{"compound": "SrBi2O6", "space_group": "P-31m", "method": "revPBE+D3", "unit-cell volume [Å³]": 145.8, "number of atoms in the cell": 9, "volume per atom [Å³]": 16.20}
{"compound": "alpha-quartz germania", "space_group": "P3_121", "method": "DFT-PBE", "conventional cell volume [Å³]": 129.6, "number of atoms in the cell": 9}
{"compound": "BaLa2UO7", "space_group": "Cmcm", "method": "PBE0", "unit cell volume (Z = 4) [Å³]": 744.5, "volume per atom [Å³]": 16.92}
{"compound": "cassiterite (stannic oxide)", "method": "DFT-PBEsol", "volume of the conventional unit cell [Å³]": 73.29, "number of atoms in the cell": 6}
{"compound": "Na2SeS4", "space_group": "P2_12_12", "method": "rev-vdW-DF2", "unit-cell volume (14 atoms) [Å³]": 347.3, "volume per atom [Å³]": 24.81}
{"compound": "neptunium monoselenide", "space_group": "Fm-3m", "method": "PET-OMat-S (machine-learned potential)", "unit cell volume (Z = 4) [Å³]": 196.1}
{"compound": "Ba2Cl3F", "space_group": "Pn-3m", "method": "DFT-PBEsol", "volume of the conventional unit cell (12 atoms) [Å³]": 347.9, "volume per atom [Å³]": 28.99}
{"compound": "Mg2TiCuZn2CdSi2", "space_group": "Amm2", "method": "DFT (r2SCAN)", "unit cell volume [Å³]": 292.8, "number of formula units Z": 2}